Simulation summary

When Y6As3P2Se [C2/m] is calculated with DFT (r2SCAN), the plasma frequency is 3.29 eV, the rms Fermi velocity is 7.80 ×10⁵ m/s, the resistivity times mean free path is 36.6 ×10⁻¹⁶ Ω m², the lowest plasma frequency is 2.86 eV, the highest plasma frequency is 3.58 eV and the resistivity times mean free path along best axis is 32.0 ×10⁻¹⁶ Ω m². When InAg3Ca3 [No. 12] is calculated with DFT (r2SCAN), the plasma frequency is 3.51 eV, the rms Fermi velocity is 4.64 ×10⁵ m/s, the resistivity times mean free path is 20.5 ×10⁻¹⁶ Ω m², the lowest plasma frequency is 2.63 eV, the highest plasma frequency is 4.14 eV and the resistivity times mean free path along best axis is 15.2 ×10⁻¹⁶ Ω m².